| Formula | Space group | Functional | Remark | Result |
|---|---|---|---|---|
| PrMnO3 | Pnma | DFT-r2SCAN | - | unit cell volume 238.0 Å³; number of atoms in the cell 20 |
| CeIrAl4Ga2 | P4/mmm | mBEEF | - | unit cell volume (Z = 1) 144.9 Å³ |
| P2O5 | C2/c | MACE-MPA-0 (machine-learned potential) | doubtful: it relaxed to a cell whose proportions differ from the given one's by over 8% | unit cell volume (28 atoms) 312.1 Å³ |
| zinc-blende ZnS | - | DFT (LDA) | - | unit cell volume (Z = 4) 148.5 Å³ |